First-principles data

With r2SCANh, we obtain for zinc metagermanate ilmenite a magnetization M of 0.00 μB/atom.